First-principles data

the scandium iridium germanide Sc$_{2}$IrGe$_{3}$ (#8) was studied in r2SCAN, where its free-carrier plasma frequency equals 3.26 eV, its root-mean-square Fermi velocity equals 3.84 ×10⁵ m/s, its λ × ρ$_{0}$ equals 18.9 ×10⁻¹⁶ Ω m², its ħω_p,min equals 2.86 eV, its maximum plasma frequency equals 3.76 eV and its ρ$_{0λ}$ along the best axis equals 14.8 ×10⁻¹⁶ Ω m².
Pr$_{3}$Si$_{2}$S$_{8}$Br (#15) was studied in r2SCAN, where its bulk modulus B$_{0}$ equals 51 GPa.
Within AM05, V2B3 (Cmcm) (+3% uniaxial strain along [100]) is found to have a DOS within ~0.2 eV of E$_{F}$ of 0.416 states/eV per atom.
Within r2SCAN, CsAm(SO$_{4}$)$_{2}$ (#147) is found to have a calculated band gap of 0.79 eV.
the lanthanum copper zinc silicide La$_{3}$Cu$_{2}$Zn$_{2}$Si$_{4}$ (#71) was studied in r2SCAN, where its ⟨V$_{Bader}$⟩(La) equals 22.1 Å³, its ⟨V$_{Bader}$⟩(Cu) equals 18.1 Å³, its ⟨V$_{Bader}$⟩(Zn) equals 15.4 Å³ and its ⟨V$_{Bader}$⟩(Si) equals 21.7 Å³.
Within r2SCAN, Na5TaO5 (C2/c) is found to have an EFG V$_{zz}$ (Ta) of 24.4 ×10²¹ V/m², a quadrupole asymmetry parameter for tantalum of 0.55, a Ta NQCC (absolute value) of 1872 MHz and a highest ν$_{NQR}$(Ta) of 388 MHz.
Within r2SCAN+rVV10, C22H18CoN2O10 (P-1) is found to have a C 2p PDOS per atom integrated over occupied states of 2.5, a band center ε_2p − E$_{VBM}$ of occupied C states of -5.86 eV, an O 2p PDOS per atom integrated over occupied states of 4.7 and a band center ε_2p − E$_{VBM}$ of occupied O states of -4.95 eV.
the cesium rubidium palladium sulfide CsRbPdS$_{2}$ (#44) was studied in r2SCAN+rVV10, where its ⟨V$_{Bader}$⟩(Cs) equals 33.2 Å³, its ⟨V$_{Bader}$⟩(Rb) equals 27.1 Å³, its ⟨V$_{Bader}$⟩(Pd) equals 20.9 Å³ and its ⟨V$_{Bader}$⟩(S) equals 27.7 Å³.
Within optB88-vdW, TiSn3S3Se5 (P3m1) is found to have a calculated band gap of 0.30 eV.
Within r2SCAN, intermetallic Nb$_{3}$Rh$_{2}$Pt$_{3}$ (#47) is found to have a first-neighbor distance r(Nb–Pt) of 2.78 Å, a first-neighbor distance r(Nb–Rh) of 2.78 Å and a d$_{NN}$(Pt–Pt) of 2.78 Å.
Within r2SCAN, the yttrium nickel silicide YNi$_{8}$Si$_{3}$ (#15) is found to have a mean net atomic charge of Y from Bader analysis of 1.80 e, a mean net atomic charge of Ni from Bader analysis of -0.33 e and a mean net atomic charge of Si from Bader analysis of 0.28 e.
Within r2SCAN, Fe2NiPd (P4/mmm) is found to have a first-neighbor distance r(Fe–Ni) of 2.51 Å and a d$_{NN}$(Pd–Pd) of 2.62 Å.
Within r2SCAN, the strontium silver germanide SrAgGe (#44) is found to have a L* value of 77, an a* coordinate in CIELAB color space of -2, a b* value of -5 and a CIELAB chroma C* of 5.
the strontium niobium oxide Sr$_{5}$Nb$_{5}$O$_{17}$ (#58) was studied in r2SCAN, where its formation enthalpy equals -3.19 eV/atom.
Within HSE06, In$_{2}$Ga$_{3}$P$_{2}$As$_{3}$ (#44) (+2% biaxial strain in the (001) plane, other dimensions held) is found to have a lowest zone-centre optic mode frequency (negative when imaginary) of 53.79 cm^-1.
Within r2SCAN+rVV10, the Bi$_{4}$CuSnIr$_{7}$Se$_{11}$ (0001) surface (#146) (remark: may be polar) is found to have a γ$_{surf}$ of 1.35 J/m².
Within r2SCAN, the (110) surface of tantalum niobium boride TaNbB (#63) (Nb-terminated, with Ta beneath) is found to have a γ$_{surf}$ of 3.79 J/m².
La3RuSi2 (Pnma) was studied in r2SCAN, where its Si 3p PDOS per atom integrated over occupied states equals 2.9 and its normalized first moment of the occupied Si 3p projected density of states about E$_{F}$ equals -1.89 eV.
the intermetallic Hf$_{2}$RuAl$_{3}$ (10$\bar{1}$0) surface (#194) (4.5 Å film) was studied in BEEF-vdW (remark: doubtful: it includes the strain energy of another functional's geometry), where its γ$_{surf}$ equals 1.87 J/m².
O vacancy in pseudowollastonite (CaSiO3) (C2/c) (site 8f at 0.15 0.15 0.19, in the growth that favours it most) was studied in r2SCAN with HSE06 band edges (remark: further charges may be stable), where its E$_{f}$(q = +1, E$_{F}$ = E$_{VBM}$) equals -1.98 eV and its E$_{f}$(q = 0, E$_{F}$ = E$_{VBM}$) equals 1.06 eV.
Within PBEsol, intermetallic WMnFeAl (#216) (+2% biaxial strain in the (001) plane) is found to have a DOS within ~0.2 eV of E$_{F}$ of 0.269 states/eV per atom, a Fermi velocity averaged over the Fermi surface of 2.126 10⁵ m/s, an E$_{strained}$ − E$_{unstrained}$ of 14.96 meV/atom and an average of the two in-plane principal stresses (tension taken as positive) of 9.568 GPa.
Within r2SCAN, chromium diarsenide (#187) is found to have an a of 3.353 Å, a lattice parameter c of 5.283 Å, a theoretical density of 6.517 g/cm3 and a mean nearest-neighbour (NN) spacing of 2.400 Å.
Within r2SCAN+rVV10 with HSE06 band edges, Bi on Te's site in Bi2Te3 (C2/m) (site 4i at 0.43 0 0.14, in the growth that favours it most) is found to have an E$_{form}$ (E$_{F}$ at midgap) of 0.73 eV.
Within r2SCAN, ScCoH3 (Cmcm) is found to have a first-neighbor distance r(Co–H) of 1.55 Å and a first-neighbor distance r(Sc–H) of 2.12 Å.
In the lab, Rh2S3 (Pbcn) shows a formation enthalpy of -243 kJ/mol (orthorhombic, 298 K). Within PET-OMATPES (a learned potential that was trained on r2SCAN), at its own relaxed structure and not DFT's, bowieite (dirhodium trisulfide) is found to have a formation enthalpy of -0.61 eV/atom.
Within r2SCAN+rVV10, the cesium copper chromium telluride Cs$_{2}$Cu$_{2}$CrTe$_{4}$ (#12) (remark: doubtful: it includes the strain energy of another functional's geometry) is found to have a formation enthalpy of -0.64 eV/atom.
Within r2SCAN+D4, the yttrium arsenide Y$_{4}$As$_{3}$ (#166) is found to have an average volume per atom of 26.6 Å³ per atom.
HgAsP (#5) was studied in r2SCAN+rVV10, where its shear modulus G equals 13.8 GPa, its modulus of elasticity equals 36.3 GPa, its Poisson's ratio equals 0.32, its theoretical density equals 7.53 g/cm3, its hydrostatic bulk modulus equals 29.0 GPa and its universal elastic anisotropy (A$_{U}$) equals 5.3.
the hafnium gallium tin nitride Hf$_{4}$GaSnN$_{2}$ (#187) was studied in PBEsol, where its lowest zone-centre optic mode frequency (negative when imaginary) equals 55.75 cm^-1, its ρ$_{ab}$ (phonon-limited, 300 K) equals 17.32 uOhm cm, its c-axis electron-phonon resistivity at 300 K equals 44.02 uOhm cm, its electron-phonon coupling parameter equals 0.425 and its electron MFP at 300 K equals 6.774 nm.
Within r2SCAN+U, the barium titanium oxide Ba$_{2}$Ti$_{6}$O$_{13}$ (#12) is found to have a spacing between the uppermost valence band and the next one of like spin of 0.04 eV.
intermetallic TiCr$_{5}$ (#65) was studied in r2SCAN, where its density of electronic states at ε$_{F}$ equals 0.51 per eV per atom.
Within r2SCAN+rVV10, AgPbBrCl$_{2}$ (#11) is found to have a ⟨V$_{Bader}$⟩(Ag) of 21.2 Å³, a ⟨V$_{Bader}$⟩(Pb) of 23.5 Å³, a ⟨V$_{Bader}$⟩(Br) of 31.0 Å³ and a ⟨V$_{Bader}$⟩(Cl) of 28.2 Å³.